Computed values

DFT-PBEsol gives trigonal Hf₃HgB₄Bi (P3m1) a formation energy per atom of -0.71 eV/atom. r2SCAN+U gives monoclinic MgMnAs₂O₇ (P2₁/c) a formation energy per atom of -1.95 eV/atom.